At the r2SCAN+rVV10 level, a hexagonal HfB2 (10-11)/cubic PbSe (110) junction (remark: this method failed a lab check: work of separation) shows a work of interfacial separation of 1.66 J/m^2.
At the r2SCAN+rVV10 level, R-3m PdCoO2(0001) on Pm-3m ScPt3(111) shows a work of interfacial separation of 4.79 J/m^2, a minimum distance across the interface d_min of 2.74 angstrom and a contact potential difference of -0.39 eV.
According to r2SCAN+rVV10, a cubic ZnSe (110)/cubic GaP (110) junction has a work of interfacial separation of 1.56 J/m^2, a minimum distance across the interface d_min of 2.30 angstrom and an interface dipole of -0.0756 eV.
According to r2SCAN+rVV10, P4/nmm PaAs2(001) on Pm-3m ScF3(100) (remark: this method failed a lab check: work of separation) has a work of interfacial separation of 0.841 J/m^2.
According to r2SCAN+rVV10, Cmcm CaAg(111) on P63/mmc K3Sb(10-11) (remark: this method failed a lab check: work of separation) has a work of interfacial separation of 0.592 J/m^2.
According to r2SCAN+rVV10, a trigonal Ta2N (0001)/tetragonal Sr2ZnN2 (001) junction (remark: this method failed a lab check: work of separation) has a work of interfacial separation of 2.11 J/m^2.
According to r2SCAN+rVV10, P63/mcm Ta5N6(0001) on Fm-3m SrS(100) (remark: this method failed a lab check: work of separation) has a work of interfacial separation of 1.20 J/m^2.
According to r2SCAN+rVV10, a cubic TaIr3 (110)/tetragonal MnIr (112) junction has a work of interfacial separation of 6.64 J/m^2, a minimum distance across the interface d_min of 2.68 angstrom and a contact potential difference of 0.418 eV.
According to r2SCAN+rVV10, Al(111) on TiSi2(010) (C54 structure) has a work of separation (WoS) of 2.32 J/m^2, an adhesion work (no more than twice the surface energy of the metal) of 2.06 J/m^2, a θc of 0 ° and an interface spacing of 1.60 angstrom.
According to r2SCAN+rVV10, a hexagonal Ti3SiC2 (0001)/cubic ScPt (111) junction has a work of interfacial separation of 3.73 J/m^2, a minimum distance across the interface d_min of 2.33 angstrom and a contact potential difference of 0.77 eV.
At the r2SCAN+rVV10 level, C2/m BaBiO3(111) on I-42d CuAlTe2(110) shows a work of interfacial separation of 1.44 J/m^2, a minimum distance across the interface d_min of 1.71 angstrom and an interface dipole of -0.49 eV.
At the r2SCAN+rVV10 level, a cubic Ba3SnO (111)/hexagonal Ni3N (0001) junction shows a work of interfacial separation of 2.50 J/m^2, a minimum distance across the interface d_min of 2.11 angstrom and a contact potential difference of -3.08 eV.
According to r2SCAN+rVV10, Cmcm Pd3Te2(010) on Fm-3m TiC(100) has a work of interfacial separation of 1.87 J/m^2, a minimum distance across the interface d_min of 2.04 angstrom and a contact potential difference of 0.08 eV.
At the r2SCAN+rVV10 level, Cmcm SrSn(010) on R-3m Ba3Nb2O8(0001) (remark: this method failed a lab check: work of separation) shows a work of interfacial separation of 0.72 J/m^2.
According to r2SCAN+rVV10, a tetragonal BaSe3 (100)/cubic ZnTe (111)B junction has a work of interfacial separation of 0.68 J/m^2, a minimum distance across the interface d_min of 2.42 angstrom and an interface dipole of -0.38 eV.
At the r2SCAN+rVV10 level, a trigonal Sb2Te (0001)/tetragonal FeGa3 (111) junction (remark: this method failed a lab check: work of separation) shows a work of interfacial separation of 1.38 J/m^2.
According to r2SCAN+rVV10, a tetragonal TaO2 (110)/tetragonal ZnSiAs2 (100) junction (remark: this method failed a lab check: work of separation) has a work of interfacial separation of 0.86 J/m^2.
At the r2SCAN+rVV10 level, a cubic NdCd (110)/orthorhombic IrSi (010) junction shows a work of interfacial separation of 3.16 J/m^2, a minimum distance across the interface d_min of 2.61 angstrom and a contact potential difference of -1.42 eV.
At the r2SCAN+rVV10 level, a cubic Pd (110)/orthorhombic Ba2ZnAs2 (010) junction (remark: this method failed a lab check: work of separation) shows a work of interfacial separation of 2.11 J/m^2.
According to r2SCAN+rVV10, a hexagonal LaCu2 (10-11)/tetragonal BiOCl (001) junction (remark: this method failed a lab check: work of separation) has a work of interfacial separation of 0.70 J/m^2.
According to r2SCAN+rVV10, an orthorhombic LiC (112)/cubic InP (110) junction has a work of interfacial separation of 0.936 J/m^2, a minimum distance across the interface d_min of 2.27 angstrom and an interface dipole of -1.30 eV.
According to r2SCAN+rVV10, a monoclinic HfSe3 (001)/cubic GaN (110) junction has a work of interfacial separation of 0.382 J/m^2, a minimum distance across the interface d_min of 2.98 angstrom and an interface dipole of -0.707 eV.
At the r2SCAN+rVV10 level, F-43m ZrCoBi(110) on Imma SiB3(010) shows a work of interfacial separation of 2.68 J/m^2, a minimum distance across the interface d_min of 2.14 angstrom and an interface dipole of -0.82 eV.
At the r2SCAN+rVV10 level, Fm-3m Na2Se(110) on F-43m CdTe(110) shows a work of interfacial separation of 0.776 J/m^2, a minimum distance across the interface d_min of 2.71 angstrom and an interface dipole of -1.36 eV.
At the r2SCAN+rVV10 level, a tetragonal Bi2O2Se (103)/orthorhombic Sb2Se3 (101) junction shows a work of interfacial separation of 0.50 J/m^2, a minimum distance across the interface d_min of 2.68 angstrom and an interface dipole of -0.49 eV.
According to r2SCAN+rVV10, a hexagonal Ti2AlN (0001)/orthorhombic GeAsSe (001) junction (remark: this method failed a lab check: work of separation) has a work of interfacial separation of 2.50 J/m^2.
At the r2SCAN+rVV10 level, I222 Ag2BaSnS4(001) on F-43m InSb(110) shows a work of interfacial separation of 0.30 J/m^2, a minimum distance across the interface d_min of 2.88 angstrom and an interface dipole of 0.31 eV.
At the r2SCAN+rVV10 level, a trigonal TiSe2 (0001)/rhombohedral Ni3C (10-14) junction shows a work of interfacial separation of 1.77 J/m^2, a minimum distance across the interface d_min of 2.19 angstrom and a contact potential difference of 1.04 eV.
At the r2SCAN+rVV10 level, a tetragonal ZnF2 (100)/tetragonal CuBS2 (103) junction shows a work of interfacial separation of 0.63 J/m^2, a minimum distance across the interface d_min of 1.43 angstrom and an interface dipole of -0.39 eV.
At the r2SCAN+rVV10 level, a monoclinic HfO2 (11-1)/tetragonal Sr3SiO5 (101) junction shows a work of interfacial separation of 2.14 J/m^2, a minimum distance across the interface d_min of 1.99 angstrom and an interface dipole of 1.89 eV.
At the r2SCAN+rVV10 level, a hexagonal Hf (10-10)/trigonal La2O2Se (01-11) junction (remark: this method failed a lab check: work of separation) shows a work of interfacial separation of 1.66 J/m^2.
At the r2SCAN+rVV10 level, Fm-3m LiF(100) on P42/nmc HfO2(001) shows a work of interfacial separation of 0.518 J/m^2, a minimum distance across the interface d_min of 1.93 angstrom and an interface dipole of -1.84 eV.